DFT results

When rhombohedral AlBi2Ga (R3m, rhombohedral) is calculated with HSE06+D3, the unit cell volume (hexagonal axes) is 366.0 Å³, the number of formula units Z is 3 and the volume per atom is 30.50 Å³.

When monoclinic Al2InP2Sb (Cm, monoclinic) is calculated with r²SCAN+SOC, the unit cell volume (Z = 2) is 297.9 Å³.